DFT results

PBEsol+DMFT gives NiTe [Cmcm] an electronic heat capacity coefficient γ of 3.364 mJ/(mol K²).

r²SCAN, quasi-harmonic to first order, at constant pressure, with the electrons' part, if any predicts that CaBe₂N₂ [I4/mcm, no. 140] has a heat capacity at constant pressure at 300 K by r2SCAN of 77.5 J/(mol K).